Simulation summary

| formula | space group | theory | result |
|---|---|---|---|
| Pd$_2$Ag | I4/mmm, No. 139 | r²SCAN | states at the Fermi level per eV per atom of its element (Pd 4d) 0.94; states at the Fermi level per eV per atom of its element (Ag 4d) 0.088 |
| ZrTa$_2$Ru | Immm, No. 71 | r²SCAN | states at the Fermi level per eV per atom of its element (Zr 4d) 0.41; states at the Fermi level per eV per atom of its element (Ta 5d) 0.47; states at the Fermi level per eV per atom of its element (Ru 4d) 0.20 |
| SrHfCu$_4$Al$_2$ | P$\bar{6}$m2, No. 187 | r²SCAN | states at the Fermi level per eV per atom of its element (Sr 4d) 0.52; states at the Fermi level per eV per atom of its element (Hf 5d) 0.78; states at the Fermi level per eV per atom of its element (Cu 3d) 0.077; states at the Fermi level per eV per atom of its element (Al 3p) 0.36 |
| ScIr2Si | Cmcm | r²SCAN | states at the Fermi level per eV per atom of its element (Sc 3d) 0.55; states at the Fermi level per eV per atom of its element (Ir 5d) 0.75; states at the Fermi level per eV per atom of its element (Si 3p) 0.22 |
| Cr3Ni | Pm-3n | r²SCAN | states at the Fermi level per eV per atom of its element (Cr 3d) 0.60; states at the Fermi level per eV per atom of its element (Ni 3d) 0.43 |
| Au$_7$Al$_2$Sn$_2$ | P$\bar{1}$, No. 2 | r²SCAN | states at the Fermi level per eV per atom of its element (Au 5d) 0.088; states at the Fermi level per eV per atom of its element (Al 3p) 0.36; states at the Fermi level per eV per atom of its element (Sn 5s) 0.099; states at the Fermi level per eV per atom of its element (Sn 5p) 0.48 |
| Pd$_{12}$Al$_3$Bi | P4/mmm, No. 123 | r²SCAN | states at the Fermi level per eV per atom of its element (Pd 4d) 0.61; states at the Fermi level per eV per atom of its element (Al 3p) 0.17; states at the Fermi level per eV per atom of its element (Bi 6s) 0.026; states at the Fermi level per eV per atom of its element (Bi 6p) 0.27 |
| ZrZn5 | Cmmm | r²SCAN | states at the Fermi level per eV per atom of its element (Zr 4d) 1.21; states at the Fermi level per eV per atom of its element (Zn 3d) 0.011 |
| FeRu$_6$P$_4$ | P$\bar{6}$m2, No. 187 | r²SCAN | states at the Fermi level per eV per atom of its element (Fe 3d) 0.34; states at the Fermi level per eV per atom of its element (Ru 4d) 0.48; states at the Fermi level per eV per atom of its element (P 3p) 0.097 |
| AuSnTe$_3$ | P$\bar{1}$, No. 2 | r2SCAN+rVV10 | states at the Fermi level per eV per atom of its element (Au 5d) 0.088; states at the Fermi level per eV per atom of its element (Sn 5s) 0.034; states at the Fermi level per eV per atom of its element (Sn 5p) 0.050; states at the Fermi level per eV per atom of its element (Te 5s) 0.010; states at the Fermi level per eV per atom of its element (Te 5p) 0.24 |
| LaIr$_3$Al$_2$ | P6/mmm, No. 191 | r²SCAN | states at the Fermi level per eV per atom of its element (La 5d) 0.59; states at the Fermi level per eV per atom of its element (La 4f) 0.089; states at the Fermi level per eV per atom of its element (Ir 5d) 0.54; states at the Fermi level per eV per atom of its element (Al 3p) 0.36 |
| Ca$_3$ZrNb$_2$N$_6$ | C2/m, No. 12 | r²SCAN | states at the Fermi level per eV per atom of its element (Ca 3d) 0.16; states at the Fermi level per eV per atom of its element (Zr 4d) 0.37; states at the Fermi level per eV per atom of its element (Nb 4d) 0.94; states at the Fermi level per eV per atom of its element (N 2p) 0.13 |
| CaLa$_2$Cu | Cmcm, No. 63 | r²SCAN | states at the Fermi level per eV per atom of its element (Ca 3d) 0.56; states at the Fermi level per eV per atom of its element (La 5d) 1.10; states at the Fermi level per eV per atom of its element (La 4f) 0.10; states at the Fermi level per eV per atom of its element (Cu 3d) 0.090 |
| Hf4MnN2 | Cmcm | r²SCAN | states at the Fermi level per eV per atom of its element (Hf 5d) 0.41; states at the Fermi level per eV per atom of its element (Mn 3d) 0.68; states at the Fermi level per eV per atom of its element (N 2p) 0.053 |
| Ir$_2$PtZn$_4$ | Cmmm, No. 65 | r²SCAN | states at the Fermi level per eV per atom of its element (Ir 5d) 0.63; states at the Fermi level per eV per atom of its element (Pt 5d) 0.33; states at the Fermi level per eV per atom of its element (Zn 3d) 0.020 |
| CaCu$_2$GaAl | P4/nmm, No. 129 | r²SCAN | states at the Fermi level per eV per atom of its element (Ca 3d) 0.47; states at the Fermi level per eV per atom of its element (Cu 3d) 0.10; states at the Fermi level per eV per atom of its element (Ga 4s) 0.051; states at the Fermi level per eV per atom of its element (Ga 4p) 0.46; states at the Fermi level per eV per atom of its element (Al 3p) 0.66 |